| Formula | Space group | System | Functional | Remark | Result | experiment |
|---|---|---|---|---|---|---|
| an amorphous solid of 77.6% SiO2, 22.4% Na2O by moles | - | - | r2SCAN+rVV10 | a learned potential made the glass | ⟨Z*⟩ of Na 1.06 e; ⟨Z*⟩ of O -1.60 e; ⟨Z*⟩ of Si 3.04 e | - |
| D019 WIr3 | P63/mmc | (10-11) surface, ending in 2 Ir over WIr | r2SCAN meta-GGA | - | mean of the two principal surface stresses (tension positive) 4.7 N/m | - |
| NaInI$_2$ | R3m, rhombohedral | - | HSE06 hybrid DFT | - | calculated smallest direct band-gap energy E$_g$,dir 3.15 eV; calculated SOC-corrected band gap 2.53 eV; calculated E$_g$^dir (with SOC) 3.02 eV | - |
| Cr$_3$NiN | P-4m2, tetragonal | - | SevenNet-l3i5 (machine-learned potential) | doubtful | cell volume per atom 11 Å³ per atom | - |
| C6H10N18O2 | P-1 | - | r2SCAN+rVV10 shifted to the HSE06 gap | - | lowest photon energy with direct absorption coefficient α$_{dir}$ ≥ 1 μm⁻¹ 4.04 eV; calculated blueshift of the absorption onset from the bandgap 0.05 eV; lowest photon energy with direct absorption coefficient α$_{dir}$ ≥ 10 μm⁻¹ 4.38 eV; α$_{dir}$(589 nm) 0.00 per μm; ideal solar cell efficiency for a 0.5 μm thick absorber with direct absorption only 0.0 % | - |
| BaGaON | Pca2$_1$, orthorhombic | - | r2SCAN meta-GGA | - | NLO coefficient d$_{powder}$ 3.60 pm/V; largest second-harmonic generation d coefficient for all-parallel polarisations 7.83 pm/V; Miller's delta 0.072 pm/V | - |
| Sc$_4$AgHg$_2$In | R-3m, rhombohedral | - | SOGGA | - | DOS near E$_F$ (about ±0.2 eV) 1.081 states/eV per atom | - |
| K$_2$NaI$_3$ | Immm, orthorhombic | - | r2SCAN+rVV10 | - | ΔH$_f$ -1.6 eV/atom | - |
| MnAsSe$_4$ | C2/m, monoclinic | - | r2SCAN+rVV10 | - | elastic tensor component C$_{44}$ 47.0 GPa; elastic tensor component C$_{55}$ 13.4 GPa; elastic tensor component C$_{66}$ 7.7 GPa; elastic tensor component C$_{15}$ -1.2 GPa; elastic tensor component C$_{25}$ -0.4 GPa; elastic tensor component C$_{35}$ -15.2 GPa | - |
| ZnIn$_2$HfN$_4$ | Pmn2$_1$, orthorhombic | - | r2SCAN+rVV10 | - | modulus of rigidity 53 GPa; Young's modulus E 144 GPa | - |
| E-phase TiNiSi | - | double counting: fixed, bands: r2scan, kelvin: 600 | r2SCAN+DMFT at 600 K with a fixed double counting | - | spectral weight on magnetic ions normalised to the total at the poorer edge of the DMFT energy gap, assigned 0 if there is no gap or a broad band sets it 0.00 % | - |
| NiCuAl | Imma, orthorhombic | at 4.5 GPa | HSEsol | doubtful: the k-mesh, or the interpolation on it, may be too coarse | DOS near E$_F$ (about ±0.2 eV) 0.370 states/eV per atom | - |
| Ba$_2$CaPd$_4$In$_3$ | P-4m2, tetragonal | - | r2SCAN meta-GGA | - | bare intraband plasma frequency ħω_p 3.72 eV; lowest principal unscreened plasma frequency 3.32 eV; energy of the lowest-lying plasmon 9.59 eV; plasmonic quality factor −ε$_1$/ε$_2$ at 633 nm 0.71; solar absorptance of an opaque sample 39 %; visible transmittance T$_{vis}$ at a film thickness of 10 nm 46 % | - |
| CrVO4-type indium(III) phosphate | Cmcm, orthorhombic | $\mathrm{O_{i}}$ center, in the growth that favours it most | r2SCAN with HSE06 band edges | further charges may be stable | formation energy E$_f$ of the defect with charge 0 for a Fermi level at the top of the valence band 3.56 eV; formation energy E$_f$ of the defect with charge -1 for a Fermi level at the top of the valence band 7.30 eV; formation energy E$_f$ of the defect with charge -2 for a Fermi level at the top of the valence band 9.99 eV | - |
| Mo3RuCN3 | Pm | - | r2SCAN+SOC | - | DOS near E$_F$ (about ±0.2 eV) 0.354 states/eV per atom | - |
| Cu$_2$AsF | P4$_1$22, tetragonal | - | r2SCAN+rVV10 | - | cell volume per atom 22 Å³ per atom | - |
| ordered ZnSe$_{0.25}$S$_{0.75}$ | R3m, rhombohedral | - | r2SCAN meta-GGA | - | maximum phonon frequency 338 1/cm; highest LO phonon frequency at Γ 338 1/cm; centroid of the phonon DOS 198 1/cm; Debye temperature from the mean phonon frequency 380 K; widest phononic band gap 21 1/cm; vibrational energy at 0 K 36.8 meV/atom | - |
| C$_{10}$H$_2$Cl$_4$F$_3$NO$_2$ | P-1, triclinic | - | HSE06 hybrid DFT | - | calculated smallest direct band-gap energy E$_g$,dir 3.63 eV; calculated SOC-corrected band gap 3.61 eV | - |
| Li$_4$TbDy$_3$Te$_8$ | R-3m, rhombohedral | - | r2SCAN+rVV10 shifted to the HSE06 gap | 4f levels left out | calculated blueshift of the absorption onset from the bandgap 1.25 eV; lowest photon energy with direct absorption coefficient α$_{dir}$ ≥ 10 μm⁻¹ 2.85 eV; α$_{dir}$(589 nm) 0.00 per μm; ideal solar cell efficiency for a 0.5 μm thick absorber with direct absorption only 3.7 % | - |
| Y$_2$Ni$_5$B$_4$ | C2/m, monoclinic | - | r2SCAN meta-GGA | - | elastic tensor component C$_{11}$ 323 GPa; elastic tensor component C$_{12}$ 123 GPa; elastic tensor component C$_{13}$ 98.1 GPa; elastic tensor component C$_{22}$ 277 GPa; elastic tensor component C$_{23}$ 95.9 GPa; elastic tensor component C$_{33}$ 281 GPa | - |
| Ca$_2$Ni$_4$ZnAs$_3$ | P-4m2, tetragonal | - | r2SCAN meta-GGA | - | lightness in the CIE L*a*b* color space 78; a* 1; CIELAB b* 10; CIELAB chroma 10 | - |
| Zn$_5$In$_2$S$_8$ | I-4m2, tetragonal | - | r2SCAN meta-GGA | - | electron effective mass 0.20 m₀ | - |
| Be$_4$BN | I4$_1$/amd, tetragonal | - | r2SCAN meta-GGA | - | net magnetic moment μ 0.0 μB/atom | - |
| KCu2AsBr6 | R-3, no. 148 | - | r2SCAN+rVV10 | - | number of electrons in occupied 3p states per K atom 6.0; VBM-referenced center of mass of the occupied K 3p partial DOS -13.34 eV; number of electrons in occupied 3d states per Cu atom 9.8; VBM-referenced center of mass of the occupied Cu 3d partial DOS -0.77 eV; number of electrons in occupied 4s states per As atom 2.0; VBM-referenced center of mass of the occupied As 4s partial DOS -10.38 eV | - |
| LiAg6Au | Fm-3m | - | r2SCAN meta-GGA | - | ΔH$_f$ -0.1 eV/atom | - |
| hafnium disulphide | P-3m1, trigonal | - | r2SCAN+rVV10 | - | calculated monolayer bandgap E$_g$ 1.62 eV; calculated minimum direct band gap of the monolayer 2.40 eV; calculated SOC-included band gap E$_g$ of the monolayer 1.55 eV | - |
| Fe5GeSi4 | P-3m1 | - | PBEsol+DMFT at 600 K with a fixed double counting | - | spectral weight on magnetic ions normalised to the total at the poorer edge of the DMFT energy gap, assigned 0 if there is no gap or a broad band sets it 0.00 % | - |
| MnFeS$_2$ | P-4m2, tetragonal | -1% biaxial strain in the (001) plane | DFT-LDA | not the ground state; doubtful | E$_{strain}$ 0.930 meV/atom; mean in-plane normal stress in the tension-positive convention -1.249 GPa | - |
| CaTaO2N | Pmc21 | - | r2SCAN meta-GGA | - | r²SCAN energy gap without spin-orbit interaction 2.01 eV | CaTaO2N (Pnma): optical gap 2.4 eV (powder, diffuse reflectance onset) |
| Sc$_4$IrPt$_3$ | Pmmm, orthorhombic | - | r2SCAN meta-GGA | - | cell volume per atom 17 Å³ per atom | - |
| rhombohedral BiAlO3 | R3c | - | r2SCAN+rVV10 | - | modulus of rigidity 79 GPa; Young's modulus E 200 GPa | - |
| sodium cuprate(III) | R-3m, rhombohedral | - | r2SCAN+U | - | B$_0$ 127 GPa | - |